{"formula": "YFeTeO₆", "sg": "P3̄1c", "xc": "r2SCAN+U", "phonon contribution to the entropy (T = 50 K) [J/(mol K)]": 8.1, "phonon contribution to the entropy (T = 100 K) [J/(mol K)]": 35.1, "phonon contribution to the entropy (T = 200 K) [J/(mol K)]": 100.8, "phonon contribution to the entropy (T = 298 K) [J/(mol K)]": 159.3, "phonon contribution to the entropy (T = 600 K) [J/(mol K)]": 292.5, "phonon contribution to the entropy (T = 1000 K) [J/(mol K)]": 401.4}
{"formula": "YBO3", "sg": "Cmcm", "xc": "r²SCAN", "phonon contribution to the entropy (T = 50 K) [J/(mol K)]": 2.5, "phonon contribution to the entropy (T = 100 K) [J/(mol K)]": 13.0, "phonon contribution to the entropy (T = 200 K) [J/(mol K)]": 41.5, "phonon contribution to the entropy (T = 298 K) [J/(mol K)]": 68.5, "phonon contribution to the entropy (T = 600 K) [J/(mol K)]": 134.0, "phonon contribution to the entropy (T = 1000 K) [J/(mol K)]": 192.0}
{"formula": "La₅Ni₆In₁₁", "sg": "Cmmm", "xc": "r²SCAN", "phonon contribution to the entropy (T = 50 K) [J/(mol K)]": 130, "phonon contribution to the entropy (T = 100 K) [J/(mol K)]": 370, "phonon contribution to the entropy (T = 200 K) [J/(mol K)]": 704, "phonon contribution to the entropy (T = 298 K) [J/(mol K)]": 913, "phonon contribution to the entropy (T = 600 K) [J/(mol K)]": 1291, "phonon contribution to the entropy (T = 1000 K) [J/(mol K)]": 1571}
{"formula": "CsDyS2", "sg": "R-3m", "xc": "r2SCAN+rVV10", "phonon contribution to the entropy (T = 50 K) [J/(mol K)]": 22.8, "phonon contribution to the entropy (T = 100 K) [J/(mol K)]": 58.4, "phonon contribution to the entropy (T = 200 K) [J/(mol K)]": 113.2, "phonon contribution to the entropy (T = 298 K) [J/(mol K)]": 150.0, "phonon contribution to the entropy (T = 600 K) [J/(mol K)]": 217.6, "phonon contribution to the entropy (T = 1000 K) [J/(mol K)]": 268.0}
{"formula": "MnCr(PO₄)₂", "sg": "P2₁/m", "xc": "r2SCAN+U", "phonon contribution to the entropy (T = 50 K) [J/(mol K)]": 6, "phonon contribution to the entropy (T = 100 K) [J/(mol K)]": 32, "phonon contribution to the entropy (T = 200 K) [J/(mol K)]": 102, "phonon contribution to the entropy (T = 298 K) [J/(mol K)]": 169, "phonon contribution to the entropy (T = 600 K) [J/(mol K)]": 328, "phonon contribution to the entropy (T = 1000 K) [J/(mol K)]": 467}
{"formula": "Lu₁₅ScO₂₄", "sg": "C2", "xc": "r²SCAN", "phonon contribution to the entropy (T = 50 K) [J/(mol K)]": 64, "phonon contribution to the entropy (T = 100 K) [J/(mol K)]": 232, "phonon contribution to the entropy (T = 200 K) [J/(mol K)]": 576, "phonon contribution to the entropy (T = 298 K) [J/(mol K)]": 868, "phonon contribution to the entropy (T = 600 K) [J/(mol K)]": 1484, "phonon contribution to the entropy (T = 1000 K) [J/(mol K)]": 1976}
{"formula": "TiSn₉O₂₀", "sg": "C2/m", "xc": "r²SCAN", "phonon contribution to the entropy (T = 50 K) [J/(mol K)]": 24, "phonon contribution to the entropy (T = 100 K) [J/(mol K)]": 111, "phonon contribution to the entropy (T = 200 K) [J/(mol K)]": 327, "phonon contribution to the entropy (T = 298 K) [J/(mol K)]": 525, "phonon contribution to the entropy (T = 600 K) [J/(mol K)]": 963, "phonon contribution to the entropy (T = 1000 K) [J/(mol K)]": 1326}
{"formula": "BaPr₂MnS₅", "sg": "I4/mcm", "xc": "r²SCAN", "phonon contribution to the entropy (T = 50 K) [J/(mol K)]": 39.6, "phonon contribution to the entropy (T = 100 K) [J/(mol K)]": 116.1, "phonon contribution to the entropy (T = 200 K) [J/(mol K)]": 235.8, "phonon contribution to the entropy (T = 298 K) [J/(mol K)]": 316.8, "phonon contribution to the entropy (T = 600 K) [J/(mol K)]": 468.0, "phonon contribution to the entropy (T = 1000 K) [J/(mol K)]": 581.4}
{"formula": "ScCoSi", "sg": "Pnma", "xc": "r²SCAN", "phonon contribution to the entropy (T = 50 K) [J/(mol K)]": 2.4, "phonon contribution to the entropy (T = 100 K) [J/(mol K)]": 14.7, "phonon contribution to the entropy (T = 200 K) [J/(mol K)]": 45.9, "phonon contribution to the entropy (T = 298 K) [J/(mol K)]": 70.5, "phonon contribution to the entropy (T = 600 K) [J/(mol K)]": 119.1, "phonon contribution to the entropy (T = 1000 K) [J/(mol K)]": 156.6}
{"formula": "KLiMnO₂", "sg": "C2/m", "xc": "r2SCAN+U", "phonon contribution to the entropy (T = 50 K) [J/(mol K)]": 9.0, "phonon contribution to the entropy (T = 100 K) [J/(mol K)]": 32.0, "phonon contribution to the entropy (T = 200 K) [J/(mol K)]": 78.0, "phonon contribution to the entropy (T = 298 K) [J/(mol K)]": 115.5, "phonon contribution to the entropy (T = 600 K) [J/(mol K)]": 193.5, "phonon contribution to the entropy (T = 1000 K) [J/(mol K)]": 255.0}
{"formula": "ordered KTe₀.₅S₁.₅", "sg": "P2₁/c", "xc": "r2SCAN+rVV10", "phonon contribution to the entropy (T = 50 K) [J/(mol K)]": 18.3, "phonon contribution to the entropy (T = 100 K) [J/(mol K)]": 45.6, "phonon contribution to the entropy (T = 200 K) [J/(mol K)]": 86.1, "phonon contribution to the entropy (T = 298 K) [J/(mol K)]": 113.1, "phonon contribution to the entropy (T = 600 K) [J/(mol K)]": 163.5, "phonon contribution to the entropy (T = 1000 K) [J/(mol K)]": 201.6}
{"formula": "MgRuSbO₆", "sg": "P4₂nm", "xc": "r²SCAN", "phonon contribution to the entropy (T = 50 K) [J/(mol K)]": 4.5, "phonon contribution to the entropy (T = 100 K) [J/(mol K)]": 25.2, "phonon contribution to the entropy (T = 200 K) [J/(mol K)]": 84.6, "phonon contribution to the entropy (T = 298 K) [J/(mol K)]": 141.3, "phonon contribution to the entropy (T = 600 K) [J/(mol K)]": 271.8, "phonon contribution to the entropy (T = 1000 K) [J/(mol K)]": 380.7}
{"formula": "CaCu5-type SrPt₅", "xc": "r²SCAN", "phonon contribution to the entropy (T = 50 K) [J/(mol K)]": 39.0, "phonon contribution to the entropy (T = 100 K) [J/(mol K)]": 104.4, "phonon contribution to the entropy (T = 200 K) [J/(mol K)]": 195.0, "phonon contribution to the entropy (T = 298 K) [J/(mol K)]": 252.0, "phonon contribution to the entropy (T = 600 K) [J/(mol K)]": 355.2, "phonon contribution to the entropy (T = 1000 K) [J/(mol K)]": 431.4}
{"formula": "Sr2CoUO6", "sg": "P21/c", "xc": "r2SCAN+U", "phonon contribution to the entropy (T = 50 K) [J/(mol K)]": 19, "phonon contribution to the entropy (T = 100 K) [J/(mol K)]": 69, "phonon contribution to the entropy (T = 200 K) [J/(mol K)]": 168, "phonon contribution to the entropy (T = 298 K) [J/(mol K)]": 246, "phonon contribution to the entropy (T = 600 K) [J/(mol K)]": 403, "phonon contribution to the entropy (T = 1000 K) [J/(mol K)]": 527}
{"formula": "Gd₂MoO₃(SeO₃)₃", "sg": "P1̄", "xc": "r²SCAN", "phonon contribution to the entropy (T = 50 K) [J/(mol K)]": 27, "phonon contribution to the entropy (T = 100 K) [J/(mol K)]": 99, "phonon contribution to the entropy (T = 200 K) [J/(mol K)]": 248, "phonon contribution to the entropy (T = 298 K) [J/(mol K)]": 373, "phonon contribution to the entropy (T = 600 K) [J/(mol K)]": 639, "phonon contribution to the entropy (T = 1000 K) [J/(mol K)]": 855}
{"formula": "YbPdGa2", "sg": "Cmcm", "xc": "r²SCAN", "phonon contribution to the entropy (T = 50 K) [J/(mol K)]": 24.0, "phonon contribution to the entropy (T = 100 K) [J/(mol K)]": 66.4, "phonon contribution to the entropy (T = 200 K) [J/(mol K)]": 126.0, "phonon contribution to the entropy (T = 298 K) [J/(mol K)]": 164.0, "phonon contribution to the entropy (T = 600 K) [J/(mol K)]": 232.4, "phonon contribution to the entropy (T = 1000 K) [J/(mol K)]": 283.2}
{"formula": "C₄H₁₂O₁₄P₂Zn", "sg": "P1̄", "xc": "r2SCAN+rVV10", "phonon contribution to the entropy (T = 50 K) [J/(mol K)]": 40, "phonon contribution to the entropy (T = 100 K) [J/(mol K)]": 119, "phonon contribution to the entropy (T = 200 K) [J/(mol K)]": 274, "phonon contribution to the entropy (T = 298 K) [J/(mol K)]": 406, "phonon contribution to the entropy (T = 600 K) [J/(mol K)]": 736, "phonon contribution to the entropy (T = 1000 K) [J/(mol K)]": 1049}
{"formula": "CaRhIn", "sg": "Pnma", "xc": "r²SCAN", "phonon contribution to the entropy (T = 50 K) [J/(mol K)]": 15.0, "phonon contribution to the entropy (T = 100 K) [J/(mol K)]": 45.0, "phonon contribution to the entropy (T = 200 K) [J/(mol K)]": 89.1, "phonon contribution to the entropy (T = 298 K) [J/(mol K)]": 117.6, "phonon contribution to the entropy (T = 600 K) [J/(mol K)]": 168.9, "phonon contribution to the entropy (T = 1000 K) [J/(mol K)]": 206.7}
{"formula": "Ba₂Nb₂O₇", "sg": "Cmc2₁", "xc": "r²SCAN", "phonon contribution to the entropy (T = 50 K) [J/(mol K)]": 26, "phonon contribution to the entropy (T = 100 K) [J/(mol K)]": 78, "phonon contribution to the entropy (T = 200 K) [J/(mol K)]": 177, "phonon contribution to the entropy (T = 298 K) [J/(mol K)]": 257, "phonon contribution to the entropy (T = 600 K) [J/(mol K)]": 426, "phonon contribution to the entropy (T = 1000 K) [J/(mol K)]": 560}
{"formula": "Sc(NH₃)Cl₃", "sg": "P1̄", "xc": "r2SCAN+rVV10", "phonon contribution to the entropy (T = 50 K) [J/(mol K)]": 23.2, "phonon contribution to the entropy (T = 100 K) [J/(mol K)]": 63.2, "phonon contribution to the entropy (T = 200 K) [J/(mol K)]": 132.0, "phonon contribution to the entropy (T = 298 K) [J/(mol K)]": 181.6, "phonon contribution to the entropy (T = 600 K) [J/(mol K)]": 281.6, "phonon contribution to the entropy (T = 1000 K) [J/(mol K)]": 364.0}
{"formula": "InS", "sg": "R3m", "xc": "r2SCAN+rVV10", "phonon contribution to the entropy (T = 50 K) [J/(mol K)]": 10.6, "phonon contribution to the entropy (T = 100 K) [J/(mol K)]": 26.2, "phonon contribution to the entropy (T = 200 K) [J/(mol K)]": 51.2, "phonon contribution to the entropy (T = 298 K) [J/(mol K)]": 68.8, "phonon contribution to the entropy (T = 600 K) [J/(mol K)]": 102.2, "phonon contribution to the entropy (T = 1000 K) [J/(mol K)]": 127.4, "experiment": "InS (Pnnm): standard entropy 67 J/(mol K) (298.15 K)"}
{"formula": "Pd(AsF₆)₂", "sg": "P1̄", "xc": "r2SCAN+rVV10", "phonon contribution to the entropy (T = 50 K) [J/(mol K)]": 42, "phonon contribution to the entropy (T = 100 K) [J/(mol K)]": 110, "phonon contribution to the entropy (T = 200 K) [J/(mol K)]": 236, "phonon contribution to the entropy (T = 298 K) [J/(mol K)]": 340, "phonon contribution to the entropy (T = 600 K) [J/(mol K)]": 566, "phonon contribution to the entropy (T = 1000 K) [J/(mol K)]": 748}
{"formula": "MnInGaO₄", "sg": "Imma", "xc": "r2SCAN+U", "phonon contribution to the entropy (T = 100 K) [J/(mol K)]": 31.5, "phonon contribution to the entropy (T = 200 K) [J/(mol K)]": 88.9, "phonon contribution to the entropy (T = 298 K) [J/(mol K)]": 138.6, "phonon contribution to the entropy (T = 600 K) [J/(mol K)]": 245.7, "phonon contribution to the entropy (T = 1000 K) [J/(mol K)]": 331.8}
{"formula": "Ba12Cl5F19", "sg": "P-62m", "xc": "r²SCAN", "phonon contribution to the entropy (T = 50 K) [J/(mol K)]": 144, "phonon contribution to the entropy (T = 100 K) [J/(mol K)]": 436, "phonon contribution to the entropy (T = 200 K) [J/(mol K)]": 911, "phonon contribution to the entropy (T = 298 K) [J/(mol K)]": 1235, "phonon contribution to the entropy (T = 600 K) [J/(mol K)]": 1843, "phonon contribution to the entropy (T = 1000 K) [J/(mol K)]": 2297}
{"formula": "K₃GaO₃", "sg": "C2/m", "xc": "r²SCAN", "phonon contribution to the entropy (T = 50 K) [J/(mol K)]": 20.3, "phonon contribution to the entropy (T = 100 K) [J/(mol K)]": 66.5, "phonon contribution to the entropy (T = 200 K) [J/(mol K)]": 144.2, "phonon contribution to the entropy (T = 298 K) [J/(mol K)]": 200.9, "phonon contribution to the entropy (T = 600 K) [J/(mol K)]": 313.6, "phonon contribution to the entropy (T = 1000 K) [J/(mol K)]": 400.4}
{"formula": "Zn₃BeTe₄", "sg": "I4̄2m", "xc": "r2SCAN+rVV10", "phonon contribution to the entropy (T = 50 K) [J/(mol K)]": 44.0, "phonon contribution to the entropy (T = 100 K) [J/(mol K)]": 116.0, "phonon contribution to the entropy (T = 200 K) [J/(mol K)]": 223.2, "phonon contribution to the entropy (T = 298 K) [J/(mol K)]": 295.2, "phonon contribution to the entropy (T = 600 K) [J/(mol K)]": 429.6, "phonon contribution to the entropy (T = 1000 K) [J/(mol K)]": 530.4}
{"formula": "alpha-Zn₃(PO₄)₂", "xc": "r²SCAN", "phonon contribution to the entropy (T = 50 K) [J/(mol K)]": 23, "phonon contribution to the entropy (T = 100 K) [J/(mol K)]": 74, "phonon contribution to the entropy (T = 200 K) [J/(mol K)]": 168, "phonon contribution to the entropy (T = 298 K) [J/(mol K)]": 246, "phonon contribution to the entropy (T = 600 K) [J/(mol K)]": 424, "phonon contribution to the entropy (T = 1000 K) [J/(mol K)]": 575, "experiment": "Zn3(PO4)2 (phase not stated): standard entropy 237 J/(mol K) (298 K)"}
{"formula": "BaYAuTe₃", "sg": "P2₁/m", "xc": "r2SCAN+rVV10", "phonon contribution to the entropy (T = 50 K) [J/(mol K)]": 72.0, "phonon contribution to the entropy (T = 100 K) [J/(mol K)]": 147.6, "phonon contribution to the entropy (T = 200 K) [J/(mol K)]": 242.4, "phonon contribution to the entropy (T = 298 K) [J/(mol K)]": 300.0, "phonon contribution to the entropy (T = 600 K) [J/(mol K)]": 403.8, "phonon contribution to the entropy (T = 1000 K) [J/(mol K)]": 480.0}
{"formula": "NiMn₂O₈", "sg": "P3̄", "xc": "r2SCAN+U+rVV10", "phonon contribution to the entropy (T = 50 K) [J/(mol K)]": 19, "phonon contribution to the entropy (T = 100 K) [J/(mol K)]": 62, "phonon contribution to the entropy (T = 200 K) [J/(mol K)]": 145, "phonon contribution to the entropy (T = 298 K) [J/(mol K)]": 214, "phonon contribution to the entropy (T = 600 K) [J/(mol K)]": 368, "phonon contribution to the entropy (T = 1000 K) [J/(mol K)]": 498}
{"formula": "DyZnPO", "sg": "R-3m", "xc": "r²SCAN", "phonon contribution to the entropy (T = 50 K) [J/(mol K)]": 9.6, "phonon contribution to the entropy (T = 100 K) [J/(mol K)]": 33.2, "phonon contribution to the entropy (T = 200 K) [J/(mol K)]": 76.4, "phonon contribution to the entropy (T = 298 K) [J/(mol K)]": 109.2, "phonon contribution to the entropy (T = 600 K) [J/(mol K)]": 174.0, "phonon contribution to the entropy (T = 1000 K) [J/(mol K)]": 223.6}
{"formula": "full-Heusler Fe₂TiSi", "xc": "r²SCAN", "phonon contribution to the entropy (T = 50 K) [J/(mol K)]": 1.2, "phonon contribution to the entropy (T = 100 K) [J/(mol K)]": 10.8, "phonon contribution to the entropy (T = 200 K) [J/(mol K)]": 45.2, "phonon contribution to the entropy (T = 298 K) [J/(mol K)]": 75.6, "phonon contribution to the entropy (T = 600 K) [J/(mol K)]": 139.2, "phonon contribution to the entropy (T = 1000 K) [J/(mol K)]": 188.8}
{"formula": "Y₂O(CN₂)₂", "sg": "C2/c", "xc": "r²SCAN", "phonon contribution to the entropy (T = 50 K) [J/(mol K)]": 7.2, "phonon contribution to the entropy (T = 100 K) [J/(mol K)]": 34.2, "phonon contribution to the entropy (T = 200 K) [J/(mol K)]": 98.1, "phonon contribution to the entropy (T = 298 K) [J/(mol K)]": 153.0, "phonon contribution to the entropy (T = 600 K) [J/(mol K)]": 272.7, "phonon contribution to the entropy (T = 1000 K) [J/(mol K)]": 374.4}